Computed values

With PBE+U, we obtain for Cs2MnHgF6 (I4/mmm) a net magnetic moment of 0.00 μB per formula unit.

Calculations on Zn3Al2Se6 (R3) with HSE06 yield a magnetic moment of 0.00 μB/formula unit.

With AM05, we obtain for Sr2SnRuO6 (I4/m) (remark: another spin order may be lower) a total magnetic moment of 2.0 μB per formula unit.

With r²SCAN, we obtain for Cs2InAlF6 (Fm-3m) a total magnetic moment of 0.00 μB per formula unit.

Calculations on PbCoF4 (C2/m) with LAK (remark: another spin order may be lower) yield a total magnetic moment per formula unit of 3.0 μB.

With r²SCAN, we obtain for Co2Sn2Ge (P-4c2) a total spin moment of 1.94 μB per formula unit.

Calculations on PrHI2 (P6_3/mmc) with r²SCAN+D3(BJ) (remark: another spin order may be lower) yield a net moment per formula unit of 2.0 μB.

With LDA, we obtain for MnS (I-4m2) a total magnetic moment per formula unit of 0.00 μB.